{"formula": "orthorhombic Ag2PbGeS4", "sg": "Ama2", "xc": "r²SCAN", "vibrational free energy at 50 K [meV atom⁻¹]": 29, "vibrational free energy at 100 K [meV atom⁻¹]": 22, "vibrational free energy at 298 K [meV atom⁻¹]": -41, "vibrational free energy at 600 K [meV atom⁻¹]": -196, "vibrational free energy at 1000 K [meV atom⁻¹]": -460}
{"formula": "tetragonal ZrTiAu", "sg": "I4mm", "xc": "PET-OMat-S (machine-learned potential)", "bulk modulus B0 [GPa]": 122}
{"formula": "tetragonal Mn6NiPdN2", "sg": "P4/mmm", "xc": "r²SCAN", "remark": "metallic, and in good metals electrons carry most of the heat", "bulk modulus divided by modulus of rigidity": 1.70, "longitudinal sound velocity [km/s]": 5.84, "transverse sound velocity [km/s]": 3.35, "average speed of sound [km/s]": 3.72, "Debye temperature [K]": 482, "κ_min [W/mK]": 1.3}
{"formula": "Zr6PtBi2", "sg": "P-62m", "xc": "the Boltzmann equation for a metal (on r2SCAN's electron-phonon coupling, with PBEsol's spin-orbit correction)", "electron mean free path λ at 300 K (r2SCAN, with any SOC correction) [nm]": 4.0, "resistivity due to phonon scattering at 300 K, calculated with the r2SCAN functional and any correction for spin-orbit interaction [μΩ-cm]": 52.65, "300 K resistivity of 8-nm-wide square nanowires from r2SCAN, corrected for spin-orbit interaction where applicable [μΩ-cm]": 26.7, "r2SCAN Drude scattering time τ of electrons at 300 K, including any SOC correction [fs]": 9.5, "electrical resistivity anisotropy ratio (max/min)": 7.09, "phonon-limited resistivity along the most conductive direction at 300 K [μΩ-cm]": 22.50}
{"formula": "trigonal U2AsN2", "sg": "P-3m1", "xc": "r²SCAN", "dNN(U–N) [Å]": 2.28, "dNN(U–As) [Å]": 2.97}
{"formula": "ZnMnTeO6", "sg": "P312", "xc": "r2SCAN+U", "maximum atomic magnetic moment μ_max [μB]": 2.59, "Js [T]": 0.00, "energy of the lowest non-ferromagnetic order relative to the ferromagnetic state [meV per magnetic atom]": -2}
{"formula": "triclinic Rb2Mg(H2P2O7)2·2H2O", "sg": "P-1", "case": "conduction-band electrons", "xc": "r2SCAN + SOC", "maximum power factor per unit relaxation time (PF/τ) at 300 K [×10¹⁰ W/(m K² s)]": 3.0, "maximum power factor per unit relaxation time (PF/τ) at 600 K [×10¹⁰ W/(m K² s)]": 8.4, "maximum power factor per unit relaxation time (PF/τ) at 900 K [×10¹⁰ W/(m K² s)]": 15}
{"formula": "orthorhombic Mg2GaPN4", "sg": "Pmn21", "case": "Li incorporated on the Mg sublattice (Li(Mg))", "xc": "r2SCAN with HSE06 band edges", "remark": "further charges may be stable", "zero-phonon line (ZPL) for electron capture at q = 0 [eV]": 3.05, "Franck–Condon relaxation energy on electron trapping by the 0 charge state [eV]": 0.62, "average phonon energy for electron capture in charge state 0 [meV]": 81, "lower-bound Huang-Rhys factor for capture of an electron by the defect with charge 0": 7.6, "classical electron capture barrier for charge state 0 [eV]": 2.39, "emission maximum assuming radiative electron capture by a center of charge 0 [eV]": 2.43}